Calculated properties

cubic AlP(110)/tetragonal AgAlS2(110), coincidence cell 2 by r2SCAN+rVV10 with HSE06 band edges (remark: this method missed its lab check) → valence band offset of AlP with respect to AgAlS2 0.28 eV, conduction band offset of AlP with respect to AgAlS2 -0.65 eV